First-principles data

r2SCAN+U predicts that ZnMnTi2O6 in #148 has a volume of the unit cell (hexagonal axes) of 637.2 Å³, a number of formula units Z of 6 and a volume per atom of 10.62 Å³.
WC predicts that Li$_2$ZrO$_3$ in Cmmm, no. 65 has a volume of the unit cell (12 atoms) of 129.8 Å³.
PBEsol+D3(BJ) predicts that Sr$_3$ZnMg$_3$Si$_2$ in P$\bar{6}$2m, no. 189 has a volume of the unit cell (9 atoms) of 217.7 Å³.
DFT (r2SCAN) predicts that Sc$_6$AsO$_{12}$ in R$\bar{3}$, no. 148 has a volume of the unit cell (hexagonal axes, Z = 3) of 620.7 Å³ and a volume per atom of 10.89 Å³.